BiLi₃Sr₂(10-17) (#166) by r2SCAN+rVV10 -> surface energy 0.48 J/m2
CaCoN(101) (#131), terminated by a half-occupied layer of Co over Ca by r2SCAN meta-GGA -> surface energy 1.37 J/m2
P₂Pa(100) (#129), terminated by P2Pa over P2Pa by r2SCAN meta-GGA -> surface energy 1.47 J/m2
BeSe(110) (#136), terminated by a half-occupied layer of Be₂Se₂ over Be by r2SCAN meta-GGA -> surface energy 0.46 J/m2
CaHg5In2 (I4/mmm), (100) surface by r2SCAN meta-GGA -> surface energy 0.42 J/m2
BaCrO₄(001) (#88), spin-paired calculation by r2SCAN meta-GGA -> surface energy 0.40 J/m2
Ca3Pd2Ga3Ge (P-62m), (10-10) surface, 6.3 Å film by r2SCAN meta-GGA -> surface energy 0.97 J/m2
TiVW2 (Immm), (103) surface by r2SCAN meta-GGA -> surface energy 3.03 J/m2
HgI₂(01-11) (#164) by r2SCAN+rVV10 -> surface energy 0.09 J/m2
Ba₂Fe₂O₅(111) (#40) by r2SCAN meta-GGA -> surface energy 0.79 J/m2
Hg₂MgO₃(001) (#36) by r2SCAN meta-GGA -> surface energy 0.66 J/m2
Sc₄Se₃Tl(01-18) (#166) by r2SCAN meta-GGA -> surface energy 0.61 J/m2
Ge₃ScTa₄(110) (#140) by r2SCAN meta-GGA -> surface energy 1.92 J/m2
Ni₂PdZn₃(110) (#123), t_film = 7.8 Å by r2SCAN meta-GGA -> surface energy 1.74 J/m2
As₂Ti(101) (#140) by r2SCAN meta-GGA -> surface energy 0.85 J/m2
In₆Pd₂Rh(10-10) (#164), t_film = 7.8 Å by HSE06 hybrid DFT (remark: doubtful: it includes the strain energy of another functional's geometry) -> surface energy 0.99 J/m2
Al₂Ge₂Sr(116) (#139) by r2SCAN meta-GGA -> surface energy 0.65 J/m2
Cd3InCr8AsS15 (Pm), (010) surface by r2SCAN meta-GGA (remark: may be polar) -> surface energy 0.91 J/m2
Zn(OH)₂·H₂O(10-12) (#159) by r2SCAN meta-GGA (remark: perhaps lowered by a distortion) -> surface energy 0.38 J/m2
C40 Si₂Ta(21-31) (#181) by r2SCAN+rVV10 -> surface energy 2.55 J/m2
AsCoO₄(110) (#74), t_film = 4.0 Å by DFT (PBEsol) -> surface energy 0.86 J/m2
NiZnAl4 (R-3m), (10-17) surface, no spin by DFT (PBEsol) -> surface energy 1.30 J/m2
AgCdCsTe₂(100) (#119), t_film = 9.1 Å by HSE06 hybrid DFT -> surface energy 0.25 J/m2
La5AgIn4 (P4/mmm), (110) surface, 5.2 Å film by HSE06 hybrid DFT (remark: doubtful: it includes the strain energy of another functional's geometry) -> surface energy 0.74 J/m2
Al₆AuGaLa₈O₂₄(1-10) (#2) by r2SCAN meta-GGA -> surface energy 1.28 J/m2
Dy₂Ir₃Mn(11-23) (#194) by r2SCAN meta-GGA -> surface energy 1.97 J/m2
epsilon1-Cu₃Ge(011) (#59) by r2SCAN meta-GGA -> surface energy 1.11 J/m2
AlLaZn₂(110) (#63), terminated by La over Al by r2SCAN meta-GGA -> surface energy 1.30 J/m2
ordered InP₀.₅Sb₀.₅(100) (#5), t_film = 10.9 Å by r2SCAN meta-GGA -> surface energy 0.55 J/m2
HgP₄Si₂Zn(100) (#82) by r2SCAN meta-GGA -> surface energy 0.94 J/m2
Al₃Rh(11-20) (#194), t_film = 10.6 Å by DFT (PBEsol) -> surface energy 1.35 J/m2
CuScSe₂(001) (#62) by r2SCAN+rVV10 -> surface energy 0.62 J/m2